crystal, symmetry, theory, result
tetragonal CaPuV2O8, I-4m2, DFT (r2SCAN), Pu spin moment magnitude (with SOC) 3.39 μ_B; total spin mag. moment incl. SO coupling 3.84 μB per formula unit
triclinic Fe2Sn13, P-1, DFT (r2SCAN), Fe spin moment magnitude (with SOC) 1.88 μ_B
orthorhombic HfFeAl2, Pnma, DFT (r2SCAN), Fe spin moment magnitude (with SOC) 1.91 μ_B; total spin mag. moment incl. SO coupling 0.18 μB per formula unit
orthorhombic FeSbTe, Pmn2_1, DFT (r2SCAN), Fe spin moment magnitude (with SOC) 1.53 μ_B